Computed values

compound  space group  method  result
SrZrF6  Fm-3m  HSE  unit-cell volume 697.3 Å³; number of atoms in the cell 32
Sr3In2O6  I4/mmm  HSE  volume of the conventional unit cell 345.2 Å³; number of formula units Z 2
trigonal Pt<sub>2</sub>Se<sub>3</sub>S  P-3m1, no. 164  SCAN+rVV10  unit-cell volume (12 atoms) 249.2 Å³
orthorhombic BeIBr  Ima2, no. 46  PBE+D3(BJ)  unit cell volume 364.6 Å³; number of formula units Z 4; volume per atom 30.38 Å³